r²SCAN run on trigonal RaB12H12 [P31c, trigonal] finished: distance to the next valence band = 0.00 eV
r²SCAN run on tetragonal La2Au4Zn3In [P-4m2, tetragonal] finished: calculated band gap with spin-orbit coupling = 0.00 eV
r²SCAN run on monoclinic Pd8SiTe2 [C2/m, monoclinic] finished: interband ε2 (3 eV) = 10, interband ε2 (5 eV) = 6.7
r2SCAN+rVV10 run on monoclinic NbV3Te8 [Cm, monoclinic] finished: nearest neighbours (V–Te) = 2.67 Å, nearest neighbours (Nb–Te) = 2.74 Å
r²SCAN run on tetragonal Mg2NiIr3Si4 [P-4m2, tetragonal] finished: formation energy = -0.66 eV/atom
r²SCAN run on orthorhombic Ca2RuO5 [P2_12_12_1, orthorhombic] finished: density = 4.37 g/cm³, energy above competing phases = 57 meV/atom, cohesive energy = 5.24 eV/atom
HSE run on tetragonal Rh2CoAl3 [P4/mmm, tetragonal] finished: transverse speed of sound in a polycrystal = 3.850 km/s, elastic Debye temperature = 544.6 K
optB86b-vdW run on orthorhombic KV4O10 [Cmcm, orthorhombic] finished: spin moment of V = 0.19 μB
r2SCAN+rVV10 run on orthorhombic (NO2)OsF6 [Cmmm, orthorhombic] finished: sizes of spin moments (with spin-orbit coupling, Os) = 1.36 μB
r2SCAN+rVV10 run on alpha-technetium(III) chloride finished: bulk over shear modulus = 1.88, longitudinal sound speed = 2.79 km/s, transverse sound speed = 1.56 km/s, mean sound speed = 1.73 km/s, Debye temperature = 177 K, minimum lattice thermal conductivity = 0.38 W/(m K)
r²SCAN run on hexagonal Zr3Mn2In3 [P-62m, hexagonal] finished: magnetisation = 0.31 T, spin polarisation at Fermi level = 5 %
r²SCAN run on bcc elemental ruthenium finished: density = 12.00 g/cm³, mean distance to the nearest neighbour = 2.629 Å, lattice constant a = 3.035 Å, shortest distance from Ru to another atom = 2.629 Å; vs experimental value: Ru (hcp, P63/mmc): density 12.4 g/cm³ (293 K)
r2SCAN+rVV10 run on orthorhombic SnSbAs [Imm2, orthorhombic] finished: nearest neighbours (Sn–As) = 2.71 Å, nearest neighbours (Sb–Sb) = 2.86 Å
r2SCAN+rVV10 and r2SCAN run on orthorhombic HfSnSe3 [Pnma, orthorhombic] finished: strongest infrared line = 113 cm-1, strongest infrared line's intensity = 600 km/mol, total infrared intensity = 1360 km/mol, highest polar longitudinal frequency = 223 cm-1
r2SCAN+rVV10 run on monoclinic Cs8MoAs14S4(112) slab [C2, monoclinic] finished: surface energy = 0.22 J/m2
HSE run on trigonal MgCd3S3Se [P3m1, trigonal], 2 GPa finished: lowest optical phonon at the zone centre (negative if imaginary) = 32.05 cm⁻¹
rVV10 run on monoclinic Ca3Tl3SeS2Cl3 [Cm, monoclinic], +2% axial strain along [100] at fixed cross-section finished: energy relative to the unstrained cell = 1.805 meV/atom, uniaxial stress, positive in tension = 0.999 GPa
r²SCAN run on hexagonal Ca3PtGa3Sn2(10-10) slab [P-62m, hexagonal], 18.7 Å thin film finished: density of states within about 0.2 eV of the Fermi level = 0.443 states/eV per atom
PET-OMAD-S (machine-learned potential) run on HfTi2PtAu2Al3 [Amm2] finished: formation energy = -0.68 eV/atom
LDA (VWN) run on BaEu4Ca [P4/mmm] finished: net magnetic moment = 5.04 μB/atom
r²SCAN run on L12 Mn3Rh finished: field gradient Vzz (Mn) = 2.93 ×10²¹ V/m², field gradient's asymmetry (Mn) = 0.01, quadrupole coupling size (Mn) = 23.4 MHz, highest NQR line (Mn) = 7.02 MHz, field gradient Vzz (Rh) = -2.04 ×10²¹ V/m², field gradient's asymmetry (Rh) = 0.00
r2SCAN+U run on monoclinic CoCrO4·H2O [C2/c, monoclinic] finished: distance to the next valence band of its spin = 0.11 eV
rigid-ion Morse (force field) run on zinc monoxide (ZnO), +1% axial strain in the [1-100] direction finished: lowest optical phonon at the zone centre (negative if imaginary) = 111.3 cm⁻¹
r²SCAN run on orthorhombic TaV6Mo5 [Cmmm, orthorhombic] finished: states at the Fermi level = 0.91 per eV per atom